Calculations on Cs<sub>3</sub>LiCo<sub>2</sub>Br<sub>8</sub> [P-3m1] with r2SCAN+U+rVV10 yield a ΔE<sub>f</sub> of -1.4 eV atom⁻¹.
With r2SCAN, we obtain for YAlO3 [P63cm] a ΔE<sub>f</sub> of -3.5 eV atom⁻¹. Experimentally, YAlO3 (perovskite, Pnma) has a formation enthalpy of -1813.4 kJ/mol (298 K).